Calculated properties

- BaRuP [P4/nmm, no. 129]: MACE-MPA-0 (machine-learned potential) energy of formation -0.85 eV per atom
- Li2ZrO3 [C2/c]: r2SCAN+rVV10 energy of formation -2.97 eV per atom
- TaPtS$_{5}$ [Cmcm, no. 63]: r2SCAN+rVV10 energy of formation -0.68 eV per atom
- MgCdZnO3 [P-3m1]: HSE energy of formation -1.71 eV per atom
- Hf$_{4}$SnSSe$_{9}$ [Cm, no. 8]: r2SCAN+D3(BJ) energy of formation -1.34 eV per atom
- Sr2MnCrN4 [Pmmn]: r²SCAN energy of formation -0.89 eV per atom
- SmMnTeO6 [Cc]: r2SCAN+U energy of formation -2.26 eV per atom
- Pb2ZnNpS5 [Cmc21]: r²SCAN energy of formation -1.11 eV per atom
- Hg0.633V0.367Se [F-43m], random alloy: r2SCAN+rVV10 energy of formation -0.36 eV per atom
- CaMgSbI, freestanding sheet: PET-OMat-S+D3(BJ) (machine-learned potential) energy of formation -1.13 eV per atom
- Cs$_{2}$Rb$_{2}$Cu$_{2}$PAs [Pm, no. 6]: GGA-PBEsol energy of formation -0.30 eV per atom
- Sn2GeS4 [P21/m]: r2SCAN+rVV10 energy of formation -0.42 eV per atom
- Zr2WAl [P4/mmm]: PET-MAD-S 1.6 (machine-learned potential) energy of formation -0.17 eV per atom
- Y$_{2}$Mo$_{3}$Si$_{4}$ [P2$_{1}$/c, no. 14]: r²SCAN energy of formation -0.69 eV per atom
- VW$_{2}$Cr [P4/mmm, no. 123]: r²SCAN energy of formation 0.01 eV per atom
- Fe$_{3}$Pd$_{2}$ [P4/mmm, no. 123]: r²SCAN energy of formation -0.10 eV per atom
- Er3O2F5 [Pnma]: r²SCAN energy of formation -4.41 eV per atom
- Zr3FeGe3 [C2/m]: r²SCAN energy of formation -0.74 eV per atom
- Rb4ScU3S8 [R-3m]: r2SCAN+rVV10 energy of formation -1.81 eV per atom
- CeHf$_{7}$O$_{16}$ [P$\bar{1}$, no. 2]: r²SCAN energy of formation -3.76 eV per atom
- C$_{14}$H$_{16}$O$_{5}$ [P$\bar{1}$, no. 2]: r2SCAN+rVV10 energy of formation -0.32 eV per atom
- Sr$_{4}$O$_{2}$SBr$_{2}$ [C2/m, no. 12]: r²SCAN energy of formation -2.67 eV per atom
- La$_{2}$LuGa$_{4}$AlO$_{12}$ [I4$_{1}$/acd, no. 142]: r²SCAN energy of formation -2.89 eV per atom
- Cd$_{3}$BeSeTe$_{3}$ [Pmm2, no. 25]: PBEsol+D3 (remark: doubtful: it includes the strain energy of another functional's geometry) energy of formation -0.35 eV per atom